Calculated properties

Compound	Space group	Theory	Result
Cu2 I4 Zn1	P-42m	PBEsol	cell volume (Z = 1) 207.8 Å³; volume per atom 29.69 Å³
titanium monoselenide	P-6m2	r²SCAN	volume of the unit cell (Z = 1) 34.20 Å³
Fe2 In1 P1	P2<sub>1</sub>	PBEsol	unit cell volume (Z = 2) 108.3 Å³; volume per atom 13.54 Å³
Ag2 Co1 Sn1	P4/nmm	PET-OMAD-S (machine-learned potential)	cell volume V 127.7 Å³; number of atoms in the cell 8
Bi2 O9 Si3	P6<sub>3</sub>/m	MACE-MPA-0+D3(BJ) (machine-learned potential)	volume of the conventional unit cell (28 atoms) 387.9 Å³
lanthanum scandate	R-3c	MACE-MPA-0 (machine-learned potential)	cell volume (hexagonal axes, 30 atoms) 404.6 Å³
TaSiAs	P4/nmm	r²SCAN	volume of the unit cell (Z = 2) 96.48 Å³
Cu1 F5 Mg3 Sb1	Amm2	r2SCAN+rVV10	unit cell volume 298.6 Å³; number of atoms in the cell 20
In1 K2 Nb1 O5	Ima2	r²SCAN	cell volume (Z = 4) 582.8 Å³
Cu4 Ra1 Se3	Cmcm	r²SCAN	unit cell volume (Z = 4) 661.8 Å³
As3 Ir2 La2 P1 Ru2	C2	PBEsol	unit cell volume 369.8 Å³; number of atoms in the cell 20
Au8 In1 Mg2	Immm	r²SCAN	volume of the conventional unit cell (22 atoms) 401.5 Å³
C3 Mo2 Ta1	P6<sub>3</sub>/mmc	r²SCAN	volume of the conventional unit cell 127.0 Å³; number of atoms in the cell 12
TaNbC2	P-6m2	SevenNet-l3i5 (machine-learned potential)	unit cell volume 53.29 Å³; number of formula units Z 1
Al1 Ni1 Ta1	Imma	r²SCAN	volume of the conventional unit cell (12 atoms) 166.0 Å³; volume per atom 13.83 Å³
Hg4 S5 Se3 Zn4	P1	r²SCAN	unit cell volume 379.8 Å³; number of formula units Z 1
lead fluorobromide	P4/nmm	PBEsol, at 300 K with vibrations, on the crystal relaxed again in that	unit cell volume (Z = 2) 133.9 Å³
Ca1 Cd1 P1	C2/m	HSE06	cell volume V 291.9 Å³; number of atoms in the cell 12; volume per atom 24.33 Å³
Hg3S2Se	Cc	MACE-MPA-0 (machine-learned potential)	volume of the conventional unit cell (24 atoms) 681.0 Å³; volume per atom 28.37 Å³
Ga1 H2 In1 Sr1	P3m1	r²SCAN	volume of the conventional unit cell (Z = 1) 88.45 Å³
zirconium germanate	I4<sub>1</sub>/a	revPBE+D3	cell volume (24 atoms) 253.7 Å³
InGa3Se6	P32	r2SCAN+rVV10	unit cell volume (30 atoms) 771.6 Å³
GeVF5	C2/c	r2SCAN+U	unit cell volume 394.5 Å³; number of formula units Z 4
Hf1 Hg1 O3	R-3c	r2SCAN+rVV10	volume of the unit cell (hexagonal axes) 387.6 Å³; number of formula units Z 6; volume per atom 12.92 Å³